Calculated properties

Ru5Rh4 (No. 139) / DFT-r2SCAN / states at the Fermi level: 0.87 per eV per atom
Ba2CaPd2 (No. 71) / DFT-r2SCAN / states at the Fermi level: 0.57 per eV per atom